crystal, symmetry, functional, remark, energy relative to the I4/mmm order [meV/atom]
In4SiS3, "Cmmm, orthorhombic", DFT-HSE06, doubtful: it includes the strain energy of another functional's geometry, 34.60